Calculated properties

crystal  symmetry  functional  result
lithium lanthanum telluride (LiLa₂Te₄)  P2₁/m  r2SCAN+rVV10  energy above hull 59 meV/atom; cohesive energy 4.44 eV/atom; states at Fermi level 0.10 per eV per atom; unenhanced Sommerfeld coefficient 1.68 mJ/(mol K²); density 6.14 g/cm³; formation energy with spin-orbit coupling -1.567 eV/atom
Mg-Ti-Ru-Ir compound MgTiRuIr  F-43m  r2SCAN meta-GGA  energy above hull 45 meV/atom; cohesive energy 5.58 eV/atom; states at Fermi level 0.66 per eV per atom; unenhanced Sommerfeld coefficient 6.20 mJ/(mol K²); density 10.44 g/cm³; formation energy with spin-orbit coupling -0.618 eV/atom
sodium hafnium rhenium oxide (Na₂HfReO₆)  I4/m  r2SCAN meta-GGA  energy above hull 37 meV/atom; cohesive energy 5.77 eV/atom; states at Fermi level 0.24 per eV per atom; unenhanced Sommerfeld coefficient 5.7 mJ/(mol K²); density 7.05 g/cm³; formation energy with spin-orbit coupling -2.452 eV/atom
Y-Au compound Y₃Au  Pnma  r2SCAN meta-GGA  energy above hull 23 meV/atom; cohesive energy 4.45 eV/atom; states at Fermi level 0.95 per eV per atom; unenhanced Sommerfeld coefficient 8.96 mJ/(mol K²); density 6.62 g/cm³; formation energy with spin-orbit coupling -0.536 eV/atom
Rh-Ga compound Rh₂Ga₁₃  P-1  r2SCAN meta-GGA  energy above hull 92 meV/atom; cohesive energy 3.35 eV/atom; states at Fermi level 0.23 per eV per atom; unenhanced Sommerfeld coefficient 8.2 mJ/(mol K²); density 7.09 g/cm³
Hf-Ru-Rh compound Hf₂RuRh  Pmma  r2SCAN meta-GGA  energy above hull 45 meV/atom; cohesive energy 6.97 eV/atom; states at Fermi level 0.70 per eV per atom; unenhanced Sommerfeld coefficient 6.56 mJ/(mol K²); density 13.69 g/cm³; formation energy with spin-orbit coupling -0.869 eV/atom
V-Ni compound VNi₇  P-6m2  r2SCAN meta-GGA  energy above hull 69 meV/atom; cohesive energy 4.70 eV/atom; states at Fermi level 1.31 per eV per atom; unenhanced Sommerfeld coefficient 24.72 mJ/(mol K²); density 8.99 g/cm³
Hf-Fe-Cu compound Hf₃Fe₂Cu  P4/mmm  r2SCAN meta-GGA  energy above hull 73 meV/atom; cohesive energy 5.52 eV/atom; states at Fermi level 0.68 per eV per atom; unenhanced Sommerfeld coefficient 9.54 mJ/(mol K²); density 12.24 g/cm³; formation energy with spin-orbit coupling -0.143 eV/atom
barium calcium gold germanide (Ba₂CaAu₄Ge₃)  P-4m2  r2SCAN meta-GGA  energy above hull 115 meV/atom; cohesive energy 3.76 eV/atom; states at Fermi level 0.42 per eV per atom; unenhanced Sommerfeld coefficient 9.8 mJ/(mol K²); density 9.02 g/cm³; formation energy with spin-orbit coupling -0.618 eV/atom
Li-Zn compound LiZn₁₃  Fm-3c  r2SCAN meta-GGA  energy above hull 0.0 meV/atom; cohesive energy 1.55 eV/atom; states at Fermi level 0.10 per eV per atom; unenhanced Sommerfeld coefficient 3.4 mJ/(mol K²); density 6.54 g/cm³
Ba-Sr-Ca-Pt compound Ba₂SrCaPt  P4/mmm  r2SCAN meta-GGA  energy above hull 57 meV/atom; cohesive energy 3.16 eV/atom; states at Fermi level 0.72 per eV per atom; unenhanced Sommerfeld coefficient 8.45 mJ/(mol K²); density 4.31 g/cm³; formation energy with spin-orbit coupling -0.406 eV/atom
Hf3Zr2In2  C2/m  r2SCAN meta-GGA  energy above hull 37 meV/atom; cohesive energy 5.26 eV/atom; states at Fermi level 0.75 per eV per atom; unenhanced Sommerfeld coefficient 12.32 mJ/(mol K²); density 10.15 g/cm³; formation energy with spin-orbit coupling -0.223 eV/atom
Br₁₂NY₇  R-3  r2SCAN+rVV10  energy above hull 34 meV/atom; cohesive energy 4.57 eV/atom; states at Fermi level 0.33 per eV per atom; unenhanced Sommerfeld coefficient 15.8 mJ/(mol K²); density 4.83 g/cm³
rubidium silver iridium chloride (RbAg₂IrCl₈)  P-1  r2SCAN+rVV10  energy above hull 45 meV/atom; cohesive energy 3.04 eV/atom; states at Fermi level 0.44 per eV per atom; unenhanced Sommerfeld coefficient 12.4 mJ/(mol K²); density 4.34 g/cm³; formation energy with spin-orbit coupling -0.943 eV/atom
Mg-Pd-Bi compound Mg₄Pd₅Bi₄  R3m  r2SCAN meta-GGA  energy above hull 16 meV/atom; cohesive energy 3.29 eV/atom; states at Fermi level 0.34 per eV per atom; unenhanced Sommerfeld coefficient 10.4 mJ/(mol K²); density 8.82 g/cm³; formation energy with spin-orbit coupling -0.443 eV/atom
Y2AuAl  P4/mmm  r2SCAN meta-GGA  energy above hull 53 meV/atom; cohesive energy 4.48 eV/atom; states at Fermi level 0.47 per eV per atom; unenhanced Sommerfeld coefficient 4.40 mJ/(mol K²); density 7.11 g/cm³; formation energy with spin-orbit coupling -0.681 eV/atom
VWPd6  P-6m2  r2SCAN meta-GGA  energy above hull 49 meV/atom; cohesive energy 4.79 eV/atom; states at Fermi level 0.51 per eV per atom; unenhanced Sommerfeld coefficient 9.60 mJ/(mol K²); density 12.32 g/cm³; formation energy with spin-orbit coupling -0.131 eV/atom
zirconium chromium silicide (Zr₂Cr₃Si)  Cmcm  r2SCAN meta-GGA  energy above hull 208 meV/atom; cohesive energy 4.62 eV/atom; states at Fermi level 0.69 per eV per atom; unenhanced Sommerfeld coefficient 9.78 mJ/(mol K²); density 6.20 g/cm³
Mn₃O₁₀Se₃  C2/m  r2SCAN+U  energy above hull 0.0 meV/atom; states at Fermi level 0.05 per eV per atom; unenhanced Sommerfeld coefficient 1.9 mJ/(mol K²); density 4.18 g/cm³
Li-Sr-Pd compound LiSrPd  P4/nmm  r2SCAN meta-GGA  energy above hull 0.0 meV/atom; cohesive energy 2.92 eV/atom; states at Fermi level 0.39 per eV per atom; unenhanced Sommerfeld coefficient 2.73 mJ/(mol K²); density 4.70 g/cm³
Pd3Pt3Sn2  Pmmm  r2SCAN meta-GGA  energy above hull 0.0 meV/atom; cohesive energy 4.95 eV/atom; states at Fermi level 0.22 per eV per atom; unenhanced Sommerfeld coefficient 4.16 mJ/(mol K²); density 14.69 g/cm³; formation energy with spin-orbit coupling -0.439 eV/atom
magnesium iron rhodium silicide (Mg₂FeRh₅Si₂)  P4/mbm  r2SCAN meta-GGA  energy above hull 74 meV/atom; cohesive energy 5.10 eV/atom; states at Fermi level 0.24 per eV per atom; unenhanced Sommerfeld coefficient 5.7 mJ/(mol K²); density 7.74 g/cm³
scandium iridium boride (ScIr₄B)  P6/mmm  r2SCAN meta-GGA  energy above hull 265 meV/atom; cohesive energy 6.86 eV/atom; states at Fermi level 0.70 per eV per atom; unenhanced Sommerfeld coefficient 9.96 mJ/(mol K²); density 15.34 g/cm³; formation energy with spin-orbit coupling -0.406 eV/atom
Ni-Rh-Zn compound NiRh₄Zn₅  P4/mmm  r2SCAN meta-GGA  energy above hull 4 meV/atom; cohesive energy 3.78 eV/atom; states at Fermi level 0.41 per eV per atom; unenhanced Sommerfeld coefficient 9.7 mJ/(mol K²); density 10.21 g/cm³